First-principles data

According to DFT (r2SCAN), SnWO4 (P2/c) has a distance to the convex hull of 47 meV/atom, a cohesive energy of 5.74 eV/atom, a density ρ of 6.49 g/cm3 and a formation enthalpy with spin-orbit coupling of -1.963 eV/atom. In experiments on SnWO4 (phase not stated), the formation enthalpy is -1163 kJ/mol (298 K).
At the DFT (r2SCAN) level, the (105) surface of V2Ru (I4/mmm) shows an electron work function of 4.12 eV.
At the DD-r2SCANH level, Mg6CdZnO8 (P4/mmm) shows a theoretical smallest valence-to-conduction band gap at the same k-point of 6.591 eV.
At the DFT (r2SCAN) level, AgAuGa2S4 (I-4) shows an avg. Bader charge (Ag) of 0.45 e, an avg. Bader charge (Au) of 0.20 e, an avg. Bader charge (Ga) of 1.32 e and an avg. Bader charge (S) of -0.82 e.
At the r2SCAN+rVV10 level, Cs2PbAs2S6 (P-3m1) shows an optical reflectivity R at 450 nm of 18 %, an optical reflectivity R at 550 nm of 16 %, an optical reflectivity R at 633 nm of 23 % and an optical reflectivity R at 650 nm of 24 %.
At the r2SCAN with HSE06 band edges level, Sb at the Ge position in chalcopyrite-type ZnGeP2 shows a ZPL (h⁺ capture at q = 0) of 1.43 eV, a relaxation energy for hole capture in charge state 0 of 0.32 eV, a mean phonon energy ħω for hole capture at q = 0 of 30 meV, a lower bound on the HR factor for hole capture at charge 0 of 10.5, a classical nonradiative hole-trapping barrier (defect charge 0 before capture) of 0.97 eV and a peak photon energy emitted if hole capture by the 0 charge state is radiative of 1.11 eV.
According to DFT (r2SCAN), the 193Ir Mössbauer spectrum of Ir2Al3 (P-3m1) has an Ir isomer shift relative to Ir metal of 0.50 mm/s.
According to r2SCAN+rVV10, the Ta2C(0001)/LaVO4(010) interface (remark: this method failed a lab check: work of separation) has a work of separation W_sep of 2.21 J/m².
At the HSEsol level, Hg2Mg3SSe4 (R3m) (uniaxially strained by +2.4% along [0001]) shows a theoretical smallest valence-to-conduction band gap at the same k-point of 0.876 eV.
According to DFT (r2SCAN), anilite Cu7S4 has a shear modulus G of 18.3 GPa, a modulus of elasticity of 51.5 GPa, a Poisson's ratio of 0.40, a density ρ of 5.70 g/cm3, a bulk modulus of 90.0 GPa and a universal anisotropy of 1.7. Experiment gives Cu7S4 (Pnma) a density of 5.68 g/cm³ (anilite, calculated from X-ray cell).
According to DFT (r2SCAN), AuSi2As4 (I-42m) has an asymmetry parameter of the electric field gradient at Si of 0.00, an arsenic electric field gradient (Vzz) of 11.8 ×10²¹ V/m², an asymmetry parameter of the electric field gradient at As of 0.47, an absolute value of the nuclear quadrupole coupling constant of arsenic of 89.0 MHz and a highest NQR transition frequency for As of 46.1 MHz.
At the DFT (r2SCAN) level, Zr2NiRuBi2 (I-42d) (remark: signs depend on the cell's orientation) shows a piezoelectric strain tensor component d14 of 11.6 pC/N and a piezoelectric strain tensor component d36 of 13.0 pC/N.